* hexagonal CuCaSi2 [P63/mmc]: DFT (r2SCAN) phonon contribution to the basal-plane electrical resistivity at 300 K 21.22 μΩ·cm, ρph(300 K) along c 23.57 μΩ·cm, electron-phonon mass enhancement parameter λ 0.399, electron mean free path λ (300 K) 9.025 nm
* tetragonal RbF2 [I4/mmm]: DFT (r2SCAN) ΔHf -2.04 eV per atom
* tetragonal Ga2Ti [I41/amd]: DFT (r2SCAN) N(EF) 0.31 per eV per atom
* monoclinic FeCaSiO5 [C2/c]: hybrid DFT (HSE06) largest unsigned sphere-projected magnetic moment among iron sites 3.30 μ_B
* tetragonal InPd6W [P4/mmm]: DFT (r2SCAN) ΔHf -0.25 eV per atom
* monoclinic MoKF4 [P21/c]: DFT (r2SCAN) net spin moment 0.00 Bohr magnetons per atom
* substitutional Si on the Ga site at the As-terminated ErAs(001)/GaAs(001) interface, incorporated dose: 1.56x10^14 at/cm2: hybrid DFT (HSE06) (remark: a nearly equal site gives another shift; the reference site may not be converged; a lone dopant may differ; an idealized interface; the same calculation in r2SCAN failed its lab check on Si and Ge) interface segregation energy with respect to a bulk-like site in GaAs -1.10 eV
* hexagonal Ni2AsSe2 [P63/mmc]: r2SCAN+rVV10 n(Se 4p) per atom summed over filled states 4.4, occupied Se 4p band centre relative to EF -3.56 eV
* rhombohedral PdMgF6 [R-3]: r2SCAN shifted to the HSE06 gap energy at which direct absorption first reaches 1 per micrometre 4.31 eV, calculated absorption onset energy minus bandgap 0.09 eV, energy at which direct absorption first reaches 10 per micrometre 4.52 eV, direct absorption coefficient at 589 nm 0.00 per μm, ideal PCE at 0.5 μm absorber thickness (direct transitions only) 0.0 %
* Al5P2AsSb2 [I-4m2]: DFT (LDA) electron band mass 0.31 m_e
* La2Pt5Ga4 [Fmmm]: DFT (r2SCAN) ΔHf -0.98 eV per atom
* K2PtF6 [P-3m1], at 300 K: DFT (r2SCAN) Λ_median of heat-carrying phonons 5.9 nm, median group velocity of heat-carrying phonons 1.7 km s⁻¹, median relaxation time of heat-carrying phonons 3.3 ps
* monoclinic AlMgBi2O6 [P21/c]: DFT (r2SCAN) volume magnetization μ0M 0.060 T, spin polarization of the density of states at the Fermi level -13 %
* monoclinic Li3Ge3P7 [P21/m]: r2SCAN shifted to the HSE06 gap calculated absorption onset energy minus bandgap 0.57 eV, energy at which direct absorption first reaches 10 per micrometre 2.62 eV, direct absorption coefficient at 589 nm 2.6 per μm, ideal PCE at 0.5 μm absorber thickness (direct transitions only) 18.0 %
* MgHfMn2 [P3]: DFT (r2SCAN) volume per atom 17.4 Å³ per atom
* monoclinic Al8Ni3Y3 [C2/m]: DFT (r2SCAN) n(Y 4d) per atom summed over filled states 2.3, occupied Y 4d band centre relative to EF -2.48 eV, n(Ni 3d) per atom summed over filled states 8.9, occupied Ni 3d band centre relative to EF -2.06 eV, n(Al 3p) per atom summed over filled states 2.2, occupied Al 3p band centre relative to EF -3.21 eV
* monoclinic UPdSr2O6 [C2/m]: DFT (r2SCAN) electron DOS effective mass 4.7 m_e, NC (300 K) 2.5e+20 cm^-3, energy separation to the next conduction band 0.03 eV, effective mass of holes 2.7 m_e, density of states effective mass of holes 3.9 m_e, 300 K effective density of valence-band states NV 1.9e+20 cm^-3
* LiBaAuS2 [P2/c]: r2SCAN+rVV10 energy separation between the two highest valence bands 0.22 eV
* orthorhombic Ga3PdCa [Cmcm]: DFT (r2SCAN) N(EF) 0.24 per eV per atom
* tetragonal BiCaO2I [I4mm]: MACE-MPA-0 (machine-learned potential) volume per atom 22.2 Å³ per atom
* PbMnO4 [Pbcn]: r2SCAN+U density 7.86 g/cc, energy above the lowest-energy combination of other phases -9 meV/atom
* orthorhombic Ir2Mn [Cmmm], +2.4% axial strain in the [010] direction: PBEsol+DMFT largest long-lived d-shell local moment in the paramagnetic state 2.708 μ_B, largest instantaneous d-electron local moment 3.157 μ_B
* Ba2LaTaO6 [C2/m], W on Ta's site: r2SCAN with HSE06 band edges (remark: further charges may be stable) unpaired-electron count n_unp at a net charge of +1 0.00, unpaired-electron count n_unp at a net charge of 0 1, unpaired-electron count n_unp at a net charge of -1 2, unpaired-electron count n_unp at a net charge of -2 3
* tetragonal BiZnIr [I4/mmm]: DFT (r2SCAN) plasma frequency 4.64 eV, rms Fermi velocity ⟨v_F²⟩^(1/2) 6.47 ×10⁵ m/s, interconnect figure of merit ρλ 15.4 ×10⁻¹⁶ Ω m², ωp,min 4.24 eV, largest intraband plasma frequency 4.83 eV, ρ0λ along the best axis 14.2 ×10⁻¹⁶ Ω m²